First-principles data

compound; space group; theory; result
B2 MgLa; Pm-3m; r2SCAN; "unit cell volume 62.72 Å³; number of formula units Z 1"
ZrHfSi; Ima2; PET-OMat-S (machine-learned potential); "unit cell volume 229.4 Å³; number of atoms in the cell 12; volume per atom 19.12 Å³"
Al₄ScSb₅; I4̄; LDA; "unit cell volume 597.8 Å³; number of formula units Z 2"
bcc indium metal; -; SCAN; "unit cell volume 53.34 Å³; number of atoms in the cell 2; volume per atom 26.67 Å³"
WHf₄C₅; R3̄m; PBEsol; unit cell volume (hexagonal axes, Z = 3) 352.5 Å³
Mg₂ScSb; P4/mmm; r2SCAN; unit cell volume (4 atoms) 86.60 Å³
Tl₃AsSe₃ (thallium arsenic selenide); R3m; r2SCAN+rVV10; "unit cell volume (hexagonal axes) 604.0 Å³; number of atoms in the cell 21; volume per atom 28.76 Å³"
Ta₂La₃N₆; I4/mmm; optB86b-vdW; "unit cell volume 331.8 Å³; number of formula units Z 2; volume per atom 15.08 Å³"
Cd3InScO6; R3m; SevenNet-l3i5 (machine-learned potential); unit cell volume (hexagonal axes, Z = 3) 502.7 Å³
CdCoOS; P4/nmm; CHGNet 0.3.0 (machine-learned potential); "unit cell volume 138.4 Å³; number of formula units Z 2"
GaAlAg₂SSe₃; P1; HSE06; "unit cell volume 192.5 Å³; number of formula units Z 1; volume per atom 24.06 Å³"
lithium tungsten oxide-IV; C2/c; r2SCAN; unit cell volume (Z = 4) 287.6 Å³
AlIn₅N₆; Cm; GFN1-xTB (tight binding); unit cell volume (24 atoms) 395.4 Å³
Mo₂Cu₂O₅; Pmma; r2SCAN; "unit cell volume (144 atoms) 1849 Å³; volume per atom 12.84 Å³"
SnCuAg₂; Pm; PBE; unit cell volume (Z = 2) 143.3 Å³
CsC2N3; P-62m; r2SCAN; "unit cell volume 295.4 Å³; number of atoms in the cell 18; volume per atom 16.41 Å³"